Simulation summary

## Ag3Hg2In3Te8 (P-4)
r²SCAN with spin–orbit coupling results
remark: The undoped crystal's own electrons and holes change the coefficient by 10 μV/K or more up to 10¹⁸ per cm³ at 300 K, up to 10¹⁹ at 600 K and up to 10¹⁹ at 900 K, and the second set's often at heavier doping and lower temperature too. Those values, of which some even have their sign reversed, hang on the gap, and on giving electrons and holes the same relaxation time. r2SCAN usually makes a gap too narrow. HSE06 gives these bands a gap of 0.48 eV
undoped conductivity over relaxation time (a, 300 K): 0.096 ×10¹⁸ per Ω m s
undoped conductivity over relaxation time (a, 600 K): 0.56 ×10¹⁸ per Ω m s
undoped conductivity over relaxation time (a, 900 K): 1.3 ×10¹⁸ per Ω m s
undoped conductivity over relaxation time (c, 600 K): 0.60 ×10¹⁸ per Ω m s
undoped conductivity over relaxation time (c, 900 K): 1.4 ×10¹⁸ per Ω m s

## GaAgTeS (Cc, #9)
HSE06 with spin–orbit coupling results
undoped conductivity over relaxation time (best conducting, 900 K): 0.00023 ×10¹⁸ per Ω m s
undoped conductivity over relaxation time (second, 900 K): 0.00021 ×10¹⁸ per Ω m s
undoped conductivity over relaxation time (third, 900 K): 0.00019 ×10¹⁸ per Ω m s

## Y3SbO3 (C2/m, #12)
r²SCAN with spin–orbit coupling results
remark: The undoped crystal's own electrons and holes change the coefficient by 10 μV/K or more up to 10¹⁸ per cm³ at 600 K and up to 10¹⁹ at 900 K, and the second set's often at heavier doping and lower temperature too. Those values hang on the gap, and on giving electrons and holes the same relaxation time. r2SCAN usually makes a gap too narrow. HSE06 gives these bands a gap of 0.95 eV
undoped conductivity over relaxation time (600 K): 0.036 ×10¹⁸ per Ω m s
undoped conductivity over relaxation time (900 K): 0.52 ×10¹⁸ per Ω m s

## Ag2HgGeTe2S2 (Fmm2)
HSE06 with spin–orbit coupling results
undoped conductivity over relaxation time (a, 300 K): 0.00037 ×10¹⁸ per Ω m s
undoped conductivity over relaxation time (a, 600 K): 0.073 ×10¹⁸ per Ω m s
undoped conductivity over relaxation time (a, 900 K): 0.57 ×10¹⁸ per Ω m s
undoped conductivity over relaxation time (b, 300 K): 0.00035 ×10¹⁸ per Ω m s
undoped conductivity over relaxation time (b, 600 K): 0.066 ×10¹⁸ per Ω m s
undoped conductivity over relaxation time (b, 900 K): 0.48 ×10¹⁸ per Ω m s